Calculated properties

Crystal & Symmetry & Theory & Remark & Magnetic moment [μB/formula unit] \\
\hline
rock-salt SnTe & Fm3̄m, cubic & vdW-DF-cx & - & 0.00 \\
AgHg2GaTe4 & I-42m & DFT (r2SCAN) & - & 0.00 \\
ScPb₅KO₁₂ & C2/m, monoclinic & DFT (r2SCAN) & - & 0.00 \\
TiZrCl₆ & P3̄1m, trigonal & optB88-vdW & another spin order may be lower & 0.57 \\
FeCrN₂ & P3m1, trigonal & BLYP & another spin order may be lower & 1.71 \\
Au₇Rb₂Cs & Amm2, orthorhombic & DFT (r2SCAN) & - & 0.00 \\
Pt₇V₆ & R3̄m, rhombohedral & optB86b-vdW+SOC & another spin order may be lower & 3.50 \\
AgGaSi3H2Cl3 & C2/m & DFT (r2SCAN) & - & 0.00 \\
Ti₂ZrTaO₈ & P422, tetragonal & DFT (LDA) & another spin order may be lower & 0.92 \\
OsTi₃ & Pm3̄n, cubic & DFT (r2SCAN) & - & 0.00 \\
YbGa2 & Fd-3m & DFT (r2SCAN) & - & 0.00 \\
TiHfBa₂O₆ & Amm2, orthorhombic & DFT (r2SCAN) & - & 0.00 \\
Ga₂Cu₂Mn₄N & I4/mmm, tetragonal & DFT (r2SCAN) & - & 0.35 \\
WNb & Cmmm, orthorhombic & DFT (r2SCAN) & - & 0.00 \\
RuCo2Ni3Al6 & Pmm2 & hybrid DFT (HSE06) & another spin order may be lower & 1.67 \\
Fe₅Mn₃Ca₅Sr₃O₂₄ & P1, triclinic & r2SCAN+U & - & 29.00 \\
Fe₂CoNiSe₈ & P2/m, monoclinic & r2SCAN+rVV10 & - & 3.0 \\
Al₂Rh₁₀Ta₅Hf₃ & P4/mmm, tetragonal & DFT (PBE) & - & 0.00 \\
Cs2HfVBr6 & P-3m1 & DFT (PBEsol) & another spin order may be lower & 1.00 \\
MgRuO3 & R-3 & DFT (PBE) & another spin order may be lower & 2.0 \\
MnPdPtGa & I-4m2 & DFT (r2SCAN) & - & 0.00 \\
La₂LiO₂ & I4/mmm, tetragonal & DFT (r2SCAN) & - & 0.00 \\
Pb₂K₂Te₃ & R3, rhombohedral & DFT (r2SCAN) & - & 0.00 \\
CoRh₂Mo & Pmm2, orthorhombic & DFT (r2SCAN) & another spin order may be lower & 1.05 \\